Calculated properties

Task: estimate the r2SCAN+rVV10 result for RbPaI6 (rubidium protactinium iodide) [C2/m].
Answer: principal EFG component V_zz at the Rb site -1.79 ×10²¹ V/m², asymmetry parameter η of the Rb EFG tensor 0.48, magnitude of the Rb quadrupole coupling constant 5.78 MHz, highest nuclear quadrupole resonance frequency of rubidium 3.00 MHz, principal EFG component V_zz at the Pa site 4.57 ×10²¹ V/m² and asymmetry parameter η of the Pa EFG tensor 0.42

Task: estimate the r2SCAN+U result for Mg14MnCrO16 [Pmmm].
Answer: principal EFG component V_zz at the Mn site 3.06 ×10²¹ V/m², asymmetry parameter η of the Mn EFG tensor 0.26, magnitude of the Mn quadrupole coupling constant 24.4 MHz, highest nuclear quadrupole resonance frequency of manganese 7.23 MHz, principal EFG component V_zz at the Cr site 8.57 ×10²¹ V/m² and asymmetry parameter η of the Cr EFG tensor 0.95

Task: estimate the r2SCAN+rVV10 result for LiSbBr6 [C2/m].
Answer: principal EFG component V_zz at the Li site 0.041 ×10²¹ V/m², asymmetry parameter η of the Li EFG tensor 0.12, magnitude of the Li quadrupole coupling constant 0.039 MHz, highest nuclear quadrupole resonance frequency of lithium 0.020 MHz, principal EFG component V_zz at the Sb site -0.62 ×10²¹ V/m² and asymmetry parameter η of the Sb EFG tensor 0.44

Task: estimate the r2SCAN result for YCu2GaAl intermetallic [Imm2].
Answer: principal EFG component V_zz at the Y site 3.98 ×10²¹ V/m², asymmetry parameter η of the Y EFG tensor 0.14, principal EFG component V_zz at the Ga site -1.31 ×10²¹ V/m², asymmetry parameter η of the Ga EFG tensor 0.20, magnitude of the Ga quadrupole coupling constant 5.42 MHz and highest nuclear quadrupole resonance frequency of gallium 2.73 MHz

Q: What does r2SCAN+rVV10 give for Ba6Sb2PN [P21/c]?
A: The principal EFG component V_zz at the N site is 0.55 ×10²¹ V/m², the asymmetry parameter η of the N EFG tensor is 0.52, the magnitude of the N quadrupole coupling constant is 0.271 MHz and the highest nuclear quadrupole resonance frequency of nitrogen is 0.238 MHz.

Q: What does r2SCAN give for Mg6RhAu3 intermetallic [P21/m]?
A: The principal EFG component V_zz at the Rh site is -1.09 ×10²¹ V/m² and the asymmetry parameter η of the Rh EFG tensor is 0.92.

Q: What does r2SCAN give for CaRh2Ga2 intermetallic [I4/mmm]?
A: The principal EFG component V_zz at the Ca site is -3.16 ×10²¹ V/m², the asymmetry parameter η of the Ca EFG tensor is 0.00, the magnitude of the Ca quadrupole coupling constant is 3.12 MHz, the highest nuclear quadrupole resonance frequency of calcium is 0.668 MHz, the principal EFG component V_zz at the Rh site is 6.79 ×10²¹ V/m² and the asymmetry parameter η of the Rh EFG tensor is 0.00.

Task: estimate the r2SCAN+rVV10 result for Rb3Tm2BiS6 (rubidium thulium bismuth sulfide) [C2/m].
Answer: principal EFG component V_zz at the Bi site -5.42 ×10²¹ V/m², asymmetry parameter η of the Bi EFG tensor 0.05, magnitude of the Bi quadrupole coupling constant 55.3 MHz and highest nuclear quadrupole resonance frequency of bismuth 9.22 MHz

Task: estimate the r2SCAN result for Zn4TlP3 (zinc thallium phosphide) [R-3m].
Answer: principal EFG component V_zz at the Tl site -6.48 ×10²¹ V/m² and asymmetry parameter η of the Tl EFG tensor 0.00

Task: estimate the r2SCAN result for SrFeCoSi2 [I-4m2].
Answer: principal EFG component V_zz at the Co site -1.94 ×10²¹ V/m², asymmetry parameter η of the Co EFG tensor 0.00, magnitude of the Co quadrupole coupling constant 19.7 MHz, highest nuclear quadrupole resonance frequency of cobalt 4.21 MHz, principal EFG component V_zz at the Si site 4.29 ×10²¹ V/m² and asymmetry parameter η of the Si EFG tensor 0.30

Task: estimate the r2SCAN+rVV10 result for Pb2MgCl6 (lead magnesium chloride) [P42/mnm].
Answer: principal EFG component V_zz at the Pb site -5.04 ×10²¹ V/m², asymmetry parameter η of the Pb EFG tensor 0.68, principal EFG component V_zz at the Mg site -0.27 ×10²¹ V/m², asymmetry parameter η of the Mg EFG tensor 0.29, magnitude of the Mg quadrupole coupling constant 1.28 MHz and highest nuclear quadrupole resonance frequency of magnesium 0.378 MHz

Q: What does r2SCAN give for RhPd2Pt8 intermetallic [C2/m]?
A: The principal EFG component V_zz at the Rh site is -1.12 ×10²¹ V/m², the asymmetry parameter η of the Rh EFG tensor is 0.55, the principal EFG component V_zz at the Pd site is -0.57 ×10²¹ V/m², the magnitude of the Pd quadrupole coupling constant is 9.03 MHz and the highest nuclear quadrupole resonance frequency of palladium is 2.67 MHz.

Task: estimate the r2SCAN+rVV10 result for AuSbSe [C2/c].
Answer: principal EFG component V_zz at the Sb site 19.2 ×10²¹ V/m², asymmetry parameter η of the Sb EFG tensor 0.66, magnitude of the Sb quadrupole coupling constant 253 MHz, highest nuclear quadrupole resonance frequency of antimony 70.7 MHz, principal EFG component V_zz at the Se site 15.6 ×10²¹ V/m² and asymmetry parameter η of the Se EFG tensor 0.91

Task: estimate the r2SCAN result for Ta2C (tantalum carbide) [Pnma].
Answer: principal EFG component V_zz at the C site -0.40 ×10²¹ V/m² and asymmetry parameter η of the C EFG tensor 0.55

Task: estimate the r2SCAN result for Ce2CoNi2 [C2/m].
Answer: principal EFG component V_zz at the Co site 14.9 ×10²¹ V/m², asymmetry parameter η of the Co EFG tensor 0.33, magnitude of the Co quadrupole coupling constant 151 MHz, highest nuclear quadrupole resonance frequency of cobalt 32.0 MHz, principal EFG component V_zz at the Ni site 13.4 ×10²¹ V/m² and asymmetry parameter η of the Ni EFG tensor 0.09

Task: estimate the r2SCAN result for A15 V3Ge.
Answer: principal EFG component V_zz at the V site 0.90 ×10²¹ V/m², asymmetry parameter η of the V EFG tensor 0.00, magnitude of the V quadrupole coupling constant 1.13 MHz, highest nuclear quadrupole resonance frequency of vanadium 0.242 MHz and principal EFG component V_zz at the Ge site 0.00 ×10²¹ V/m²

Task: estimate the r2SCAN+rVV10 result for C8H20AlNO [P-1].
Answer: principal EFG component V_zz at the N site -15.2 ×10²¹ V/m², asymmetry parameter η of the N EFG tensor 0.86, magnitude of the N quadrupole coupling constant 7.52 MHz, highest nuclear quadrupole resonance frequency of nitrogen 7.26 MHz, principal EFG component V_zz at the Al site 6.42 ×10²¹ V/m² and asymmetry parameter η of the Al EFG tensor 0.90

Q: What does r2SCAN+rVV10 give for Cs2NiMnS4 (cesium nickel manganese sulfide) [Fddd]?
A: The principal EFG component V_zz at the S site is -6.17 ×10²¹ V/m², the asymmetry parameter η of the S EFG tensor is 0.17, the magnitude of the S quadrupole coupling constant is 10.4 MHz and the highest nuclear quadrupole resonance frequency of sulfur is 5.21 MHz.

Task: estimate the r2SCAN result for Ba3AgPdO6 [R-3c].
Answer: principal EFG component V_zz at the Ag site -3.86 ×10²¹ V/m², asymmetry parameter η of the Ag EFG tensor 0.00, principal EFG component V_zz at the Ba site -9.92 ×10²¹ V/m², asymmetry parameter η of the Ba EFG tensor 0.86, magnitude of the Ba quadrupole coupling constant 56.6 MHz and highest nuclear quadrupole resonance frequency of barium 31.6 MHz

Q: What does r2SCAN give for Zr5Mn intermetallic [Cmmm]?
A: The principal EFG component V_zz at the Mn site is 2.90 ×10²¹ V/m², the asymmetry parameter η of the Mn EFG tensor is 0.10, the magnitude of the Mn quadrupole coupling constant is 23.2 MHz and the highest nuclear quadrupole resonance frequency of manganese is 6.93 MHz.

Q: What does r2SCAN give for Be2Ir2CoFeSi2 [P-4m2]?
A: The principal EFG component V_zz at the Be site is -0.04 ×10²¹ V/m² and the asymmetry parameter η of the Si EFG tensor is 0.67.

Task: estimate the r2SCAN result for La2CrB10 (lanthanum chromium boride) [Pbam].
Answer: principal EFG component V_zz at the La site 3.56 ×10²¹ V/m², asymmetry parameter η of the La EFG tensor 0.83, magnitude of the La quadrupole coupling constant 17.7 MHz, highest nuclear quadrupole resonance frequency of lanthanum 3.52 MHz, principal EFG component V_zz at the Cr site -4.11 ×10²¹ V/m² and asymmetry parameter η of the Cr EFG tensor 0.16

Task: estimate the r2SCAN result for Ca2Mg3Au2In intermetallic [Cm].
Answer: principal EFG component V_zz at the In site -3.79 ×10²¹ V/m², asymmetry parameter η of the In EFG tensor 0.52, magnitude of the In quadrupole coupling constant 70.8 MHz and highest nuclear quadrupole resonance frequency of indium 11.5 MHz

Q: What does r2SCAN+rVV10 give for GaBaSbF [P4/nmm]?
A: The principal EFG component V_zz at the F site is -1.57 ×10²¹ V/m² and the asymmetry parameter η of the F EFG tensor is 0.00.

Q: What does r2SCAN give for Cr2Pu5S12 [C2/m]?
A: The principal EFG component V_zz at the Cr site is 0.80 ×10²¹ V/m², the asymmetry parameter η of the Cr EFG tensor is 0.46, the magnitude of the Cr quadrupole coupling constant is 2.89 MHz and the highest nuclear quadrupole resonance frequency of chromium is 1.50 MHz.

Q: What does r2SCAN+U give for W2Mn2LaSr3O12 [P1]?
A: The principal EFG component V_zz at the La site is -11.4 ×10²¹ V/m², the asymmetry parameter η of the La EFG tensor is 0.68, the magnitude of the La quadrupole coupling constant is 57.0 MHz and the highest nuclear quadrupole resonance frequency of lanthanum is 11.6 MHz.

Q: What does r2SCAN give for Ir5Ga intermetallic [Cmmm]?
A: The principal EFG component V_zz at the Ga site is 0.88 ×10²¹ V/m², the asymmetry parameter η of the Ga EFG tensor is 0.63, the magnitude of the Ga quadrupole coupling constant is 3.65 MHz and the highest nuclear quadrupole resonance frequency of gallium is 1.95 MHz.

Q: What does r2SCAN give for SrAuZn intermetallic [Pnma]?
A: The principal EFG component V_zz at the Sr site is 1.10 ×10²¹ V/m², the asymmetry parameter η of the Sr EFG tensor is 0.52, the magnitude of the Sr quadrupole coupling constant is 8.10 MHz, the highest nuclear quadrupole resonance frequency of strontium is 1.32 MHz, the principal EFG component V_zz at the Zn site is 2.96 ×10²¹ V/m² and the asymmetry parameter η of the Zn EFG tensor is 0.13.

Q: What does r2SCAN give for Sc5ZrZn4 [P4/mmm]?
A: The principal EFG component V_zz at the Zr site is 2.00 ×10²¹ V/m², the asymmetry parameter η of the Zr EFG tensor is 0.00, the magnitude of the Zr quadrupole coupling constant is 8.51 MHz and the highest nuclear quadrupole resonance frequency of zirconium is 2.55 MHz.

Task: estimate the r2SCAN+U result for Sr3LaMn4O12 (strontium lanthanum manganese oxide) [Im-3m].
Answer: principal EFG component V_zz at the O site 11.5 ×10²¹ V/m², asymmetry parameter η of the O EFG tensor 0.13, magnitude of the O quadrupole coupling constant 7.09 MHz and highest nuclear quadrupole resonance frequency of oxygen 2.12 MHz

Task: estimate the r2SCAN result for Au8Zn2Sn intermetallic [C2/m].
Answer: principal EFG component V_zz at the Zn site 3.03 ×10²¹ V/m², asymmetry parameter η of the Zn EFG tensor 0.28, magnitude of the Zn quadrupole coupling constant 8.93 MHz, highest nuclear quadrupole resonance frequency of zinc 2.64 MHz, principal EFG component V_zz at the Sn site -12.0 ×10²¹ V/m² and asymmetry parameter η of the Sn EFG tensor 0.61

Task: estimate the r2SCAN+rVV10 result for Rb2CaCdCl6 (rubidium calcium cadmium chloride) [Fm-3m].
Answer: principal EFG component V_zz at the Rb site 0.00 ×10²¹ V/m², principal EFG component V_zz at the Ca site 0.00 ×10²¹ V/m², principal EFG component V_zz at the Cd site 0.00 ×10²¹ V/m², principal EFG component V_zz at the Cl site 7.01 ×10²¹ V/m², asymmetry parameter η of the Cl EFG tensor 0.00 and magnitude of the Cl quadrupole coupling constant 13.9 MHz